Computed values

| Compound | Space group | System | Method | Median v_g (heat carriers, highest-κ direction) [km s⁻¹] |
|---|---|---|---|---|
| U₂(C₂O₄)F₆·2H₂O | C2/c | at a temperature of 300 K | r²SCAN+U | 2.3 |